| compound | space group | case | method | result |
|---|---|---|---|---|
| monoclinic copper germanium sulfide | Cc | 3d5/2 core orbital of germanium | hybrid DFT (HSE06) | binding energy with respect to the top of the valence band 30.30 eV |
| CaSn2O5 | Cmcm | - | DFT (r2SCAN) | electron density-of-states effective mass 0.30 m_e; effective density of states in the conduction band at 300 K 4.2e+18 per cm³; energy separation to the next conduction band 1.86 eV; valence-band hole effective mass 4.1 m_e; density-of-states mass m_d* for holes 8.6 m_e; N_V (300 K) 6.3e+20 per cm³ |